When thallium(III) phosphate (I-4) is calculated with SG4, the G<sub>H</sub> is 5.36 GPa, the modulus of elasticity (Hill average) is 14.53 GPa, the second-order elastic constant C<sub>11</sub> is 28.20 GPa, the second-order elastic constant C<sub>12</sub> is 10.18 GPa and the second-order elastic constant C<sub>13</sub> is 15.28 GPa.

When a hydrogen interstitial in AgK<sub>2</sub>As<sub>3</sub>Se<sub>6</sub> (P2<sub>1</sub>/c) (growth conditions most conducive to defect formation) is calculated with r²SCAN+rVV10 with HSE06 band edges, the defect formation energy at the valence band maximum (q = +1) is 0.55 eV, the defect formation energy at the valence band maximum (q = 0) is 1.97 eV and the defect formation energy at the valence band maximum (q = -1) is 2.35 eV.

We ran r2SCAN meta-GGA on CoZr<sub>4</sub>Si (I422) and found that its net magnetization is 0.00 Bohr magnetons per atom.

When wurtzite zinc telluride (+2.4% equibiaxial strain in (10-10)) is calculated with GGA-PBEsol, the minimum optical phonon frequency ω<sub>min</sub> at the Γ point (imaginary modes negative) is 41.96 cm⁻¹.

We ran GGA-PBEsol on Ba<sub>3</sub>SSe<sub>2</sub> (P-3m1) and found that its minimum optical phonon frequency ω<sub>min</sub> at the Γ point (imaginary modes negative) is 62.11 cm⁻¹, its relative permittivity ε<sub>r</sub> (electronic contribution, averaged over directions) is 5.344, its mean coefficient of linear thermal expansion at T = 300 K is 13.38 ppm/K, its α<sub>⊥c</sub>(300 K) is 13.41 ppm/K, its α<sub>c</sub> at 300 K is 13.29 ppm/K and its average Grüneisen parameter at 300 K is 1.424.

When Ba<sub>6</sub>TlTe<sub>2</sub>I<sub>3</sub> (C2/m) is calculated with r²SCAN+rVV10, the 6s orbital population per Tl atom (occupied states) is 1.7, the barycentre of the filled part of the Tl 6s band referenced to the Fermi energy is -5.82 eV, the 6p orbital population per Tl atom (occupied states) is 4.0, the barycentre of the filled part of the Tl 6p band referenced to the Fermi energy is -0.18 eV, the 5p orbital population per Ba atom (occupied states) is 6.0 and the barycentre of the filled part of the Ba 5p band referenced to the Fermi energy is -14.56 eV.

When a 3C-Ag(110)/tetragonal Nb<sub>5</sub>Se<sub>4</sub>(110) stack is calculated with r²SCAN+rVV10, the ideal work of separation (W<sub>sep</sub>) is 1.17 J/m², the shortest film–substrate distance is 2.68 Å and the Φ(Ag) − Φ(Nb<sub>5</sub>Se<sub>4</sub>) is 0.501 eV.

We ran r²SCAN+rVV10 shifted to the HSE06 gap on NH4SCN (P21/c) and found that its direct absorption onset at α = 1 μm⁻¹ is 5.68 eV, its computed onset–gap separation (E<sub>onset</sub> − E<sub>gap</sub>) is 0.22 eV, its direct absorption onset at α = 10 μm⁻¹ is 5.92 eV, its 589 nm absorption coefficient due to k-conserving transitions is 0.00 per μm and its ideal solar conversion efficiency of a 0.5 micron thick PV cell without phonon-assisted absorption is 0.0 %.

We ran HSE06 hybrid DFT on HgGdRbTe<sub>3</sub> (Cmcm) and found that its computed E<sub>gap</sub> is 1.67 eV.

We ran r²SCAN+rVV10 on Zn<sub>2</sub>LaSr<sub>2</sub>As<sub>4</sub> (C2/m) and found that its CIE L* is 67, its CIE a* is -2, its CIE b* is -5 and its CIE 1976 a,b chroma is 6.

When GaCsH<sub>4</sub> (P4<sub>2</sub>/nmc) is calculated with r2SCAN meta-GGA, the electric field gradient V<sub>zz</sub> at Cs is -0.67 ×10²¹ V/m², the Cs-site field-gradient asymmetry parameter is 0.00, the absolute value of the nuclear quadrupole coupling constant of cesium is 0.055 MHz, the position of the highest-frequency peak in the cesium NQR spectrum is 0.012 MHz, the electric field gradient V<sub>zz</sub> at Ga is -0.062 ×10²¹ V/m² and the Ga-site field-gradient asymmetry parameter is 0.00.

We ran r²SCAN+rVV10 on a cubic ScPt(110)/cubic CoCr<sub>2</sub>O<sub>4</sub>(110) stack (remark: this method failed a lab check: work of separation) and found that its ideal work of separation (W<sub>sep</sub>) is 3.02 J/m².